Computed values

[r2SCAN+SOC] FeNi in C2/m, monoclinic: orbital moments (spins along b, Ni) = 0.045 μB
[DFT (r2SCAN)] LuRu2Si2 in I4/mmm, tetragonal, 99Ru Mössbauer spectroscopy: isomer shift against Ru metal (Ru) = -0.29 mm/s, quadrupole coupling (Ru) = 0.49 mm/s, field gradient Vzz (Ru) = 6.29 ×10²¹ V/m², field gradient's asymmetry (Ru) = 0.00